Calculated properties

Ti4CuGa in I422 | PET-OMat-S (machine-learned potential) (remark: without LO-TO splitting) | highest phonon wavenumber at q = 0 (without LO–TO splitting) 330 cm^-1
MgTe in R3̄m, rhombohedral | DFT-LDA (remark: without LO-TO splitting) | highest phonon wavenumber at q = 0 (without LO–TO splitting) 268 cm^-1
Al₄CN₂O in I4̄2m, tetragonal | r2SCAN meta-GGA (remark: without LO-TO splitting) | highest phonon wavenumber at q = 0 (without LO–TO splitting) 843 cm^-1
MgHg2Se2Te in Cm | r2SCAN meta-GGA (remark: without LO-TO splitting) | highest phonon wavenumber at q = 0 (without LO–TO splitting) 276 cm^-1
Fr2CsBiH2F4 in I4/mmm | r2SCAN meta-GGA (remark: without LO-TO splitting) | highest phonon wavenumber at q = 0 (without LO–TO splitting) 1269 cm^-1
HfMoS3Te in P3m1 | r2SCAN+D3(BJ) (remark: without LO-TO splitting) | highest phonon wavenumber at q = 0 (without LO–TO splitting) 435 cm^-1
Rb2MoO4 in Pnma | r2SCAN meta-GGA (remark: has imaginary modes; without LO-TO splitting) | highest phonon wavenumber at q = 0 (without LO–TO splitting) 914 cm^-1
KAs₄O₆I in P6/mmm, hexagonal | r2SCAN+rVV10 (remark: without LO-TO splitting) | highest phonon wavenumber at q = 0 (without LO–TO splitting) 792 cm^-1
Er₃Al₅O₁₂ garnet | PBE0 (remark: without LO-TO splitting) | highest phonon wavenumber at q = 0 (without LO–TO splitting) 882 cm^-1
Co₄Pt in Immm, orthorhombic | DFT (PBEsol) (remark: without LO-TO splitting) | highest phonon wavenumber at q = 0 (without LO–TO splitting) 258 cm^-1
FrYSe₂ in R3̄m, rhombohedral, uniaxial [112̄0] strain of -0.8% | HSE06 hybrid DFT (remark: without LO-TO splitting) | highest phonon wavenumber at q = 0 (without LO–TO splitting) 204 cm^-1
Ba₃MoO₆ in R3̄, rhombohedral | DFT (PBEsol) (remark: without LO-TO splitting) | highest phonon wavenumber at q = 0 (without LO–TO splitting) 721 cm^-1